First-principles data

Compound & Space group & Functional & Formation energy [eV/atom] \\
\hline
ScHf₃N₄ & Pm3̄m & r²SCAN & -2.0 \\
InAl₄Sb₄As & Cm & r²SCAN & -0.3 \\
BaZnBiAs & I4/mmm & r²SCAN & -0.8 \\
ZnAl2S4 & Fd-3m & r²SCAN & -1.2 \\